DFT results

| Crystal | Space group | Theory | Remark | Result |
|---|---|---|---|---|
| orthorhombic Br<sub>3</sub>CsPb | Pnma, no. 62 | optB86b-vdW | it relaxed far from the starting structure | volume of the conventional unit cell 785.4 Å³; number of formula units Z 4; volume per atom 39.27 Å³ |
| HgSe<sub>2</sub>Zn | R3m, no. 160 | MACE-MPA-0 (machine-learned potential) | - | volume of the conventional unit cell (hexagonal axes) 326.0 Å³; number of formula units Z 3; volume per atom 27.16 Å³ |
| Ag<sub>3</sub>LaO<sub>4</sub> | Pm-3n, no. 223 | SevenNet-0 (machine-learned potential) | - | conventional cell volume 233.1 Å³; number of formula units Z 2 |
| Ti2AlB6 | R-3m | DFT-r2SCAN | - | unit-cell volume (hexagonal axes, Z = 3) 229.2 Å³ |
| Rb2YZn3F12 | R-3m | DFT-r2SCAN | - | cell volume (hexagonal axes) 868.9 Å³; number of atoms in the cell 54 |
| FeIn3 | P42/mnm | DFT-r2SCAN | doubtful: a missing or small moment may come from starting with too little spin, or none | unit cell volume 333.0 Å³; number of atoms in the cell 16 |
| Mg<sub>3</sub>Te<sub>7</sub>Zn<sub>4</sub> | Cm, no. 8 | DFT-PBEsol | - | unit cell volume 844.8 Å³; number of formula units Z 2; volume per atom 30.17 Å³ |
| Ge<sub>2</sub>Mg<sub>6</sub>Si | Immm, no. 71 | DFT-HSE06 | - | cell volume V (Z = 2) 387.0 Å³ |